Simulation summary

CuLaY (space group Cmcm, No. 63) by HSE12 -> cell volume V (Z = 4) 346.1 Å³, volume per atom 28.85 Å³
Pd6BP (space group P-31c) by r²SCAN -> cell volume V (Z = 2) 230.7 Å³
Ti2TaNb (space group Cmcm) by r²SCAN -> cell volume V 283.4 Å³, number of atoms in the cell 16
ThLaTe6 (space group Amm2, No. 38) by vdW-DF3-opt2 -> cell volume V 505.8 Å³, number of atoms in the cell 16, volume per atom 31.61 Å³
NiV4 (space group C2/m, No. 12) by HSE -> cell volume V 124.3 Å³, number of formula units Z 2, volume per atom 12.43 Å³
Y2Se2Te (space group Immm, No. 71) by vdW-DF-C09 -> cell volume V 308.0 Å³, number of atoms in the cell 10, volume per atom 30.80 Å³
NiGaF6 (space group R-3) by r²SCAN -> cell volume V (hexagonal axes) 272.8 Å³, number of formula units Z 3
Ag2SrTe2 (space group P-3m1, No. 164) by LDA -> cell volume V 135.1 Å³, number of formula units Z 1